DFT results

1. S2SeSr6Te3 [C2/m], (10-1) face, S2SeSr6Te3 termination above S2SeSr6Te3, from the bulk band edges: HSE06 surface ionization energy 4.66 eV
2. Cl2HRb3 [P-3m1]: LDA mean electron mass 0.45 electron masses